{"compound": "rhombohedral ScSbO3", "space_group": "R3m", "method": "r2SCAN meta-GGA", "energy above hull [meV/atom]": 67, "cohesive energy [eV/atom]": 5.58, "density [g/cm³]": 4.82, "formation energy with spin-orbit coupling [eV/atom]": -2.558}
{"compound": "monoclinic CuGa5S8", "space_group": "C2", "method": "r2SCAN meta-GGA", "remark": "signs depend on the cell's orientation", "piezoelectric strain coefficient (d14) [pC/N]": 0.7, "piezoelectric strain coefficient (d16) [pC/N]": 1.3, "piezoelectric strain coefficient (d21) [pC/N]": 1.3, "piezoelectric strain coefficient (d22) [pC/N]": -0.6, "piezoelectric strain coefficient (d23) [pC/N]": -1.0, "piezoelectric strain coefficient (d25) [pC/N]": 0.4}
{"compound": "RbLaSeS", "space_group": "R3m", "method": "r²SCAN+rVV10", "mean on site force constant (Rb) [N/m]": 34, "mean on site force constant (La) [N/m]": 119, "mean on site force constant (Se) [N/m]": 75, "mean on site force constant (S) [N/m]": 72}
{"compound": "orthorhombic ZrNb3C4", "space_group": "Pmmm", "method": "DFT (PBEsol)", "elastic Debye temperature [K]": 760.0}